Computed values

TaReNiB2 (space group Imm2) was studied in DFT (PBEsol), where its shear modulus μ equals 182 GPa and its E-modulus equals 461 GPa.
Within r2SCAN meta-GGA, Sr3Ga4Si2 (space group C2/m, monoclinic) is found to have a shear modulus μ of 45.7 GPa, an E-modulus of 107 GPa, a Poisson coefficient of 0.17, a mass per unit volume of 4.51 g/cc, a K of 52.9 GPa and a universal elastic anisotropy (AU) of 0.31.
Within r2SCAN meta-GGA, Y2Au2Zn15 (space group R-3m, rhombohedral) is found to have a shear modulus μ of 47.7 GPa, an E-modulus of 124 GPa, a Poisson coefficient of 0.29, a mass per unit volume of 8.57 g/cc, a K of 100 GPa and a universal elastic anisotropy (AU) of 0.18.
BaLaPd2Sb2 (space group P-3m1, trigonal) was studied in r2SCAN meta-GGA, where its shear modulus μ equals 28 GPa and its E-modulus equals 73 GPa.
Within r2SCAN+U, MgMnSc2O6 (space group R-3, rhombohedral) is found to have a shear modulus μ of 89.6 GPa, an E-modulus of 223 GPa, a Poisson coefficient of 0.24, a mass per unit volume of 4.17 g/cc, a K of 140 GPa and a universal elastic anisotropy (AU) of 0.27.
Within r2SCAN+U, Zn3Fe3(AsO4)4 (space group P2_1/c, monoclinic) is found to have a shear modulus μ of 30.1 GPa, an E-modulus of 78.1 GPa, a Poisson coefficient of 0.30, a mass per unit volume of 4.68 g/cc, a K of 60.6 GPa and a universal elastic anisotropy (AU) of 0.63.
ZnInAlTe4 (space group I-4, tetragonal) was studied in r2SCAN+rVV10, where its shear modulus μ equals 19.3 GPa, its E-modulus equals 48.6 GPa, its Poisson coefficient equals 0.26, its mass per unit volume equals 5.31 g/cc, its K equals 33.7 GPa and its universal elastic anisotropy (AU) equals 0.90.
MnCu3 (space group Pm-3m, cubic) was studied in r2SCAN meta-GGA, where its shear modulus μ equals 53.4 GPa, its E-modulus equals 142 GPa, its Poisson coefficient equals 0.33, its mass per unit volume equals 8.23 g/cc, its K equals 136 GPa and its universal elastic anisotropy (AU) equals 1.8.
Within r2SCAN meta-GGA, Hf2ZrN4 (space group C2/m, monoclinic) is found to have a shear modulus μ of 124 GPa and an E-modulus of 309 GPa.
Y6Ni2Cu (space group Immm) was studied in r2SCAN+rVV10, where its shear modulus μ equals 24 GPa and its E-modulus equals 63 GPa.
VPd4Au3 (space group I4/mmm, tetragonal) was studied in r2SCAN meta-GGA, where its shear modulus μ equals 50.6 GPa, its E-modulus equals 138 GPa, its Poisson coefficient equals 0.36, its mass per unit volume equals 14 g/cc, its K equals 168 GPa and its universal elastic anisotropy (AU) equals 0.72.
Sr3AlO (space group Pm-3m, cubic) was studied in r2SCAN+rVV10, where its shear modulus μ equals 30.6 GPa, its E-modulus equals 74.7 GPa, its Poisson coefficient equals 0.22, its mass per unit volume equals 3.72 g/cc, its K equals 44.6 GPa and its universal elastic anisotropy (AU) equals 0.22.
Experiment gives BaSO4 (Pnma) a shear modulus of 22.3 GPa (barite, isotropic polycrystalline average) and a Young's modulus of 57.8 GPa (barite, polycrystal, natural massive barite). barite (barium sulphate) was studied in DFT (PBEsol), where its shear modulus μ equals 14 GPa and its E-modulus equals 38 GPa.
Within r2SCAN+U, Li4PbMnO6 (space group C2, monoclinic) is found to have a shear modulus μ of 48.2 GPa, an E-modulus of 123 GPa, a Poisson coefficient of 0.28, a mass per unit volume of 5.51 g/cc, a K of 90.7 GPa and a universal elastic anisotropy (AU) of 2.6.
CaMgIn6 (space group P-6m2, hexagonal) was studied in r2SCAN meta-GGA, where its shear modulus μ equals 6.7 GPa, its E-modulus equals 19.0 GPa, its Poisson coefficient equals 0.43, its mass per unit volume equals 6.20 g/cc, its K equals 42.0 GPa and its universal elastic anisotropy (AU) equals 0.11.
Within r2SCAN meta-GGA, Ba2InO3Cl (space group P4/nmm, tetragonal) is found to have a shear modulus μ of 35.8 GPa, an E-modulus of 92.1 GPa, a Poisson coefficient of 0.29, a mass per unit volume of 5.80 g/cc, a K of 69.9 GPa and a universal elastic anisotropy (AU) of 0.51.
W4S9 (space group R3m) was studied in r2SCAN+D4, where its shear modulus μ equals 22 GPa and its E-modulus equals 55 GPa.
TiCoIrGa (space group F-43m, cubic) was studied in r2SCAN meta-GGA, where its shear modulus μ equals 88.5 GPa, its E-modulus equals 233 GPa, its Poisson coefficient equals 0.32, its mass per unit volume equals 11.3 g/cc, its K equals 211 GPa and its universal elastic anisotropy (AU) equals 0.83.
Within r2SCAN+rVV10, Ba4Cu (space group Cmce, orthorhombic) is found to have a shear modulus μ of 6.5 GPa, an E-modulus of 16.2 GPa, a Poisson coefficient of 0.25, a mass per unit volume of 3.79 g/cc, a K of 10.8 GPa and a universal elastic anisotropy (AU) of 0.13.
Within r2SCAN+U, ordered Hf0.2Ti0.8O2 (space group P-42_1m, tetragonal) is found to have a shear modulus μ of 116 GPa and an E-modulus of 298 GPa.
Within r2SCAN meta-GGA, YCo12B6 (space group R-3m, rhombohedral) is found to have a shear modulus μ of 117 GPa, an E-modulus of 297 GPa, a Poisson coefficient of 0.27, a mass per unit volume of 7.71 g/cc, a K of 214 GPa and a universal elastic anisotropy (AU) of 0.24.
Within r2SCAN+rVV10, ZnIn5Se8 (space group F-43m, cubic) is found to have a shear modulus μ of 15.2 GPa, an E-modulus of 42.0 GPa, a Poisson coefficient of 0.38, a mass per unit volume of 5.84 g/cc, a K of 60.8 GPa and a universal elastic anisotropy (AU) of 2.0.
Within r2SCAN meta-GGA, Ca2PtAu (space group Amm2) is found to have a shear modulus μ of 27.1 GPa, an E-modulus of 70.9 GPa, a Poisson coefficient of 0.31, a mass per unit volume of 8.20 g/cc, a K of 60.2 GPa and a universal elastic anisotropy (AU) of 0.46.
Zr3Ni12In (space group P4/mmm, tetragonal) was studied in r2SCAN meta-GGA, where its shear modulus μ equals 86.0 GPa, its E-modulus equals 223 GPa, its Poisson coefficient equals 0.30, its mass per unit volume equals 8.90 g/cc, its K equals 184 GPa and its universal elastic anisotropy (AU) equals 0.37.
Within r2SCAN+rVV10, Ba3BiAs (space group P21/c) is found to have a shear modulus μ of 12.1 GPa, an E-modulus of 31.3 GPa, a Poisson coefficient of 0.29, a mass per unit volume of 5.57 g/cc, a K of 22.6 GPa and a universal elastic anisotropy (AU) of 2.5.
WBe12 (space group I4/mmm, tetragonal) was studied in r2SCAN meta-GGA, where its shear modulus μ equals 170 GPa, its E-modulus equals 369 GPa, its Poisson coefficient equals 0.09, its mass per unit volume equals 4.47 g/cc, its K equals 149 GPa and its universal elastic anisotropy (AU) equals 0.09.
Experimentally, Cd4GeSe6 (Cc) has a density of 5.75 g/cm³ (monoclinic, calculated from X-ray cell). Within r2SCAN+rVV10, Cd4GeSe6 (space group Cc) is found to have a shear modulus μ of 17.8 GPa, an E-modulus of 46.1 GPa, a Poisson coefficient of 0.30, a mass per unit volume of 5.69 g/cc, a K of 37.8 GPa and a universal elastic anisotropy (AU) of 0.08.
NiIr2Zn4 (space group I4/mmm, tetragonal) was studied in r2SCAN meta-GGA, where its shear modulus μ equals 77.4 GPa, its E-modulus equals 202 GPa, its Poisson coefficient equals 0.31, its mass per unit volume equals 11.7 g/cc, its K equals 172 GPa and its universal elastic anisotropy (AU) equals 1.2.
Er4Pt9Al24 (space group P-1, triclinic) was studied in r2SCAN meta-GGA, where its shear modulus μ equals 86.9 GPa, its E-modulus equals 215 GPa, its Poisson coefficient equals 0.24, its mass per unit volume equals 8.21 g/cc, its K equals 136 GPa and its universal elastic anisotropy (AU) equals 0.05.
CoAlGe (space group P4/nmm, tetragonal) was studied in r2SCAN meta-GGA, where its shear modulus μ equals 80.3 GPa, its E-modulus equals 201 GPa, its Poisson coefficient equals 0.25, its mass per unit volume equals 6.24 g/cc, its K equals 131 GPa and its universal elastic anisotropy (AU) equals 0.15.
Within r2SCAN meta-GGA, CsLi2(SH)3 (space group P2_1/m, monoclinic) is found to have a shear modulus μ of 7.2 GPa, an E-modulus of 18.5 GPa, a Poisson coefficient of 0.28, a mass per unit volume of 2.31 g/cc, a K of 13.4 GPa and a universal elastic anisotropy (AU) of 0.57.
Within r2SCAN meta-GGA, ZrFe4Cu (space group F-43m, cubic) is found to have a shear modulus μ of 74.9 GPa, an E-modulus of 192 GPa, a Poisson coefficient of 0.28, a mass per unit volume of 7.70 g/cc, a K of 146 GPa and a universal elastic anisotropy (AU) of 0.36.